We ran HSE06 with spin–orbit coupling on holes in GeSb4S7 [#11] and found that its Seebeck coefficient S at room temperature and doping concentration 1e+18 cm⁻³ is 526 μV/K, its Seebeck coefficient S at room temperature and doping concentration 1e+19 cm⁻³ is 331 μV/K, its Seebeck coefficient S at room temperature and doping concentration 1e+20 cm⁻³ is 157 μV/K and its Seebeck coefficient S at room temperature and doping concentration 1e+21 cm⁻³ is 43 μV/K.

We ran r2SCAN with spin–orbit coupling on holes in Na3BiO3 (sodium bismuth oxide) [#217] (remark: The holes are so heavy that they may hop rather than move in bands, which the calculation assumes) and found that its Seebeck coefficient S at room temperature and doping concentration 1e+18 cm⁻³ is 818 μV/K, its Seebeck coefficient S at room temperature and doping concentration 1e+19 cm⁻³ is 620 μV/K, its Seebeck coefficient S at room temperature and doping concentration 1e+20 cm⁻³ is 421 μV/K and its Seebeck coefficient S at room temperature and doping concentration 1e+21 cm⁻³ is 221 μV/K.

We ran r2SCAN with spin–orbit coupling on conduction-band electrons in cubic Ba2BiTaO6 [#225] and found that its Seebeck coefficient S at room temperature and doping concentration 1e+18 cm⁻³ is -541 μV/K, its Seebeck coefficient S at room temperature and doping concentration 1e+19 cm⁻³ is -344 μV/K, its Seebeck coefficient S at room temperature and doping concentration 1e+20 cm⁻³ is -163 μV/K and its Seebeck coefficient S at room temperature and doping concentration 1e+21 cm⁻³ is -55 μV/K.

When electrons in CuGa2AsS2 [I-4m2] is calculated with HSE06 with spin–orbit coupling, the Seebeck coefficient S at room temperature and doping concentration 1e+18 cm⁻³ is -259 μV/K, the Seebeck coefficient S at room temperature and doping concentration 1e+19 cm⁻³ is -99 μV/K and the Seebeck coefficient S at room temperature and doping concentration 1e+20 cm⁻³ is -28 μV/K.

We ran r2SCAN with spin–orbit coupling on holes in AgBiSnS3 (silver bismuth tin sulfide) [#11] (remark: The undoped crystal's own electrons and holes change the coefficient by 10 μV/K or more up to 10¹⁸ per cm³ at 900 K, and the second set's often at heavier doping and lower temperature too. Those values hang on the gap, and on giving electrons and holes the same relaxation time. r2SCAN usually makes a gap too narrow. HSE06 gives these bands a gap of 1.23 eV) and found that its Seebeck coefficient S at room temperature and doping concentration 1e+18 cm⁻³ is 510 μV/K, its Seebeck coefficient S at room temperature and doping concentration 1e+19 cm⁻³ is 315 μV/K, its Seebeck coefficient S at room temperature and doping concentration 1e+20 cm⁻³ is 142 μV/K and its Seebeck coefficient S at room temperature and doping concentration 1e+21 cm⁻³ is 44 μV/K.

When holes in BaCuSF [#129] is calculated with r2SCAN with spin–orbit coupling, the Seebeck coefficient S at room temperature and doping concentration 1e+18 cm⁻³ is 646 μV/K, the Seebeck coefficient S at room temperature and doping concentration 1e+19 cm⁻³ is 448 μV/K, the Seebeck coefficient S at room temperature and doping concentration 1e+20 cm⁻³ is 252 μV/K and the Seebeck coefficient S at room temperature and doping concentration 1e+21 cm⁻³ is 71 μV/K.

When holes in SrSnSiO5 [#15] is calculated with r2SCAN with spin–orbit coupling, the Seebeck coefficient S at room temperature and doping concentration 1e+18 cm⁻³ is 697 μV/K, the Seebeck coefficient S at room temperature and doping concentration 1e+19 cm⁻³ is 498 μV/K, the Seebeck coefficient S at room temperature and doping concentration 1e+20 cm⁻³ is 300 μV/K and the Seebeck coefficient S at room temperature and doping concentration 1e+21 cm⁻³ is 106 μV/K.

We ran r2SCAN with spin–orbit coupling on holes in double perovskite La2ZnPtO6 and found that its Seebeck coefficient S at room temperature and doping concentration 1e+18 cm⁻³ is 593 μV/K, its Seebeck coefficient S at room temperature and doping concentration 1e+19 cm⁻³ is 396 μV/K, its Seebeck coefficient S at room temperature and doping concentration 1e+20 cm⁻³ is 207 μV/K and its Seebeck coefficient S at room temperature and doping concentration 1e+21 cm⁻³ is 69 μV/K.

When holes in CdI2-type HfSe2 is calculated with HSE06 with spin–orbit coupling, the Seebeck coefficient S at room temperature and doping concentration 1e+18 cm⁻³ is 439 μV/K, the Seebeck coefficient S at room temperature and doping concentration 1e+19 cm⁻³ is 255 μV/K, the Seebeck coefficient S at room temperature and doping concentration 1e+20 cm⁻³ is 111 μV/K and the Seebeck coefficient S at room temperature and doping concentration 1e+21 cm⁻³ is 28 μV/K.

When conduction-band electrons in MgGa2SiAs4 [#121] is calculated with r2SCAN with spin–orbit coupling, the Seebeck coefficient S at room temperature and doping concentration 1e+18 cm⁻³ is -314 μV/K, the Seebeck coefficient S at room temperature and doping concentration 1e+19 cm⁻³ is -155 μV/K and the Seebeck coefficient S at room temperature and doping concentration 1e+20 cm⁻³ is -50 μV/K.

We ran HSE06 with spin–orbit coupling on conduction-band electrons in Sr4SbNTe [#63] and found that its Seebeck coefficient S at room temperature and doping concentration 1e+18 cm⁻³ is -360 μV/K, its Seebeck coefficient S at room temperature and doping concentration 1e+19 cm⁻³ is -175 μV/K and its Seebeck coefficient S at room temperature and doping concentration 1e+20 cm⁻³ is -52 μV/K.

We ran HSE06 with spin–orbit coupling on conduction-band electrons in ordered Hg0.25Zn0.75S [#215] and found that its Seebeck coefficient S at room temperature and doping concentration 1e+18 cm⁻³ is -274 μV/K, its Seebeck coefficient S at room temperature and doping concentration 1e+19 cm⁻³ is -107 μV/K and its Seebeck coefficient S at room temperature and doping concentration 1e+20 cm⁻³ is -28 μV/K.